| Crystal | Symmetry | Theory | Result |
|---|---|---|---|
| hexagonal PrBr₃ | #176 | r²SCAN+rVV10 | cell volume (8 atoms) 242.2 Å³ |
| orthorhombic CuSi | #71 | MACE-MPA-0 (machine-learned potential) | volume of the conventional unit cell 113.5 Å³; number of formula units Z 4 |
| tetragonal HfFeGa₅ | #123 | r2SCAN meta-GGA | unit-cell volume (7 atoms) 111.7 Å³ |
| tetragonal LaNi₂Sn₂ | #129 | r²SCAN+rVV10 | cell volume V (10 atoms) 200.5 Å³ |
| orthorhombic HfWTi₂C₄ | #47 | r²SCAN+SOC | cell volume 85.78 Å³; number of formula units Z 1 |
| MgHgGe2As4 | I-4 | AM05 | volume of the unit cell (16 atoms) 400.4 Å³ |
| monoclinic Ga₄AlBN₂As₄ | #8 | HSEsol | unit cell volume 404.4 Å³; number of atoms in the cell 24; volume per atom 16.85 Å³ |
| orthorhombic NiSiGe | #31 | DFT-LDA | cell volume (Z = 2) 83.86 Å³ |
| Rh2SbAsSe2 | P21 | SevenNet-l3i5+D3(BJ) (machine-learned potential) | unit cell volume (12 atoms) 223.1 Å³ |
| triclinic CuHg₂BSe₂S₂ | #1 | PET-MAD-S 1.6+D3(BJ) (machine-learned potential) | volume of the conventional unit cell (Z = 1) 163.2 Å³; volume per atom 20.40 Å³ |
| Zr3As | Pm-3n | optPBE-vdW | unit-cell volume 165.2 Å³; number of atoms in the cell 8; volume per atom 20.65 Å³ |
| monoclinic Ag₆AsPSe₈ | #6 | PET-OMAD-S (machine-learned potential) | unit-cell volume (16 atoms) 380.6 Å³; volume per atom 23.79 Å³ |